rock-salt europium telluride by HSE => unit-cell volume (Z = 4) 291.9 Å³
Ir3Se8 (space group R-3) by GGA-PBE => unit-cell volume (hexagonal axes) 671.0 Å³, number of atoms in the cell 33, volume per atom 20.33 Å³
PtAg (space group No. 123) by DFT-LDA => unit-cell volume 30.55 Å³, number of atoms in the cell 2, volume per atom 15.27 Å³
B2 TiTc by r²SCAN => unit-cell volume 29.52 Å³, number of formula units Z 1
MgO (space group I4/m) by PET-OMat-S (machine-learned potential) => unit-cell volume (16 atoms) 232.3 Å³
Ca4Bi3SbSe8F4 (space group No. 107) by rev-vdW-DF2 => unit-cell volume 944.3 Å³, number of formula units Z 2, volume per atom 23.61 Å³
TaPtCuAl (space group No. 216) by r²SCAN => unit-cell volume 239.6 Å³, number of formula units Z 4, volume per atom 14.98 Å³
SnGeSb8S14 (space group P2/m) by DFT-LDA => unit-cell volume (24 atoms) 536.4 Å³, volume per atom 22.35 Å³
MnCo (space group Pm-3m) by GGA-PBEsol => unit-cell volume (Z = 1) 22.34 Å³
Zr3Zn (space group Pm-3n) by r²SCAN => unit-cell volume 165.2 Å³, number of formula units Z 2, volume per atom 20.65 Å³
Ba2S3 (space group I41md) by GGA-PBE => unit-cell volume 600.2 Å³, number of formula units Z 4, volume per atom 30.01 Å³
In4P2AsSb (space group No. 160) by PET-MAD-S 1.6 (machine-learned potential) => unit-cell volume (hexagonal axes) 683.8 Å³, number of formula units Z 3
Cs2NaBi (space group No. 194) by GGA-PBEsol => unit-cell volume 367.3 Å³, number of atoms in the cell 8
RbSrCeCl6 (space group No. 163) by r²SCAN+U => unit-cell volume 660.4 Å³, number of atoms in the cell 18
Mn3Co4Al (space group No. 139) by r²SCAN => unit-cell volume 182.1 Å³, number of formula units Z 2, volume per atom 11.38 Å³
CdZnSn2O6 (space group R3) by MACE-MPA-0 (machine-learned potential) => unit-cell volume (hexagonal axes) 379.7 Å³, number of formula units Z 3
YSc2AlN4 (space group No. 119) by PET-MAD-S 1.6 (machine-learned potential) => unit-cell volume (16 atoms) 185.9 Å³
cubic perovskite rubidium germanium iodide by GGA-PBEsol => unit-cell volume 195.8 Å³, number of atoms in the cell 5
BaLa2PdO5 (space group No. 127) by r²SCAN => unit-cell volume 281.2 Å³, number of formula units Z 2
Ti3IrCo2 (space group P4/mmm) by GGA-PBEsol => unit-cell volume 80.05 Å³, number of atoms in the cell 6, volume per atom 13.34 Å³
Sr2SnSe3 (space group No. 15) by r²SCAN => unit-cell volume 717.8 Å³, number of atoms in the cell 24
Fe2MnGa (space group No. 225) by BEEF-vdW => unit-cell volume 197.6 Å³, number of atoms in the cell 16
Xe (xenon) (space group No. 225) by DFT-LDA => unit-cell volume 197.2 Å³, number of atoms in the cell 4
Ga4NSb3 (space group No. 25) by HSEsol => unit-cell volume 182.2 Å³, number of atoms in the cell 8, volume per atom 22.77 Å³
HfMoN2 (space group No. 187) by GGA-PBEsol => unit-cell volume (Z = 1) 42.85 Å³
Na2BaFeV2O8 (space group P-3m1) by MACE-MPA-0 (machine-learned potential) => unit-cell volume 203.3 Å³, number of formula units Z 1
MgZrPd (space group No. 189) by r²SCAN => unit-cell volume 170.8 Å³, number of formula units Z 3
InGeGaTe3 (space group Fmm2) by PET-MAD-S 1.6 (machine-learned potential) => unit-cell volume 668.6 Å³, number of formula units Z 4
AsS2 (space group C2/m) by HSE06+D3 => unit-cell volume 281.2 Å³, number of atoms in the cell 12
CsRbAg2SSe (space group No. 6) by r²SCAN => unit-cell volume 222.3 Å³, number of formula units Z 1
ScMg2Au (space group P4mm) by r²SCAN => unit-cell volume 81.84 Å³, number of formula units Z 1
Ge3PbC4 (space group No. 6) by r²SCAN => unit-cell volume 121.6 Å³, number of atoms in the cell 8